With r²SCAN, we obtain for Bi<sub>2</sub>WO<sub>6</sub> (C2/m, monoclinic) an average Bader charge of Bi of 2.03 e, an average Bader charge of W of 3.12 e and an average Bader charge of O of -1.19 e.

Calculations on SrHfZr<sub>2</sub>N<sub>4</sub> (R3m, rhombohedral) with r²SCAN yield an average Bader charge of Sr of 1.33 e, an average Bader charge of Hf of 2.26 e, an average Bader charge of Zr of 2.07 e and an average Bader charge of N of -1.93 e.

With r²SCAN, we obtain for Y5NiIn2 (Pbam) an average Bader charge of Y of 1.37 e, an average Bader charge of Ni of -2.45 e and an average Bader charge of In of -2.21 e.

With r2SCAN+rVV10, we obtain for La6SbAs2S3 (C2/m) an average Bader charge of La of 1.62 e, an average Bader charge of Sb of -1.63 e, an average Bader charge of As of -1.77 e and an average Bader charge of S of -1.51 e.

Calculations on Mg<sub>2</sub>RhBi<sub>2</sub> (I4<sub>1</sub>/amd, tetragonal) with r2SCAN+rVV10 yield an average Bader charge of Mg of 1.50 e, an average Bader charge of Rh of -1.66 e and an average Bader charge of Bi of -0.68 e.

With r2SCAN+rVV10, we obtain for VS<sub>2</sub> (R3m, rhombohedral) an average Bader charge of V of 1.51 e and an average Bader charge of S of -0.76 e.

With r2SCAN+rVV10, we obtain for TlSrLaCl<sub>6</sub> (P-31c, trigonal) an average Bader charge of Tl of 0.79 e, an average Bader charge of Sr of 1.63 e, an average Bader charge of La of 2.12 e and an average Bader charge of Cl of -0.76 e.

Calculations on Fe<sub>5</sub>Ni<sub>7</sub> (C2/m, monoclinic) with r²SCAN yield an average Bader charge of Fe of 0.31 e and an average Bader charge of Ni of -0.22 e.

Calculations on La<sub>3</sub>Y<sub>3</sub>ScSe<sub>8</sub> (R-3m, rhombohedral) with r2SCAN+rVV10 yield an average Bader charge of La of 1.57 e, an average Bader charge of Y of 1.80 e, an average Bader charge of Sc of 1.70 e and an average Bader charge of Se of -1.47 e.

With r²SCAN, we obtain for HfTi2As (Cmcm) an average Bader charge of Hf of 0.71 e, an average Bader charge of Ti of 0.65 e and an average Bader charge of As of -2.01 e.

With r²SCAN, we obtain for MgZnPdO4 (Imma) an average Bader charge of Mg of 1.75 e, an average Bader charge of Zn of 1.34 e, an average Bader charge of Pd of 1.47 e and an average Bader charge of O of -1.14 e.

Calculations on Pt2ZrGa (Cmcm) with r²SCAN yield an average Bader charge of Pt of -1.15 e, an average Bader charge of Zr of 1.87 e and an average Bader charge of Ga of 0.43 e.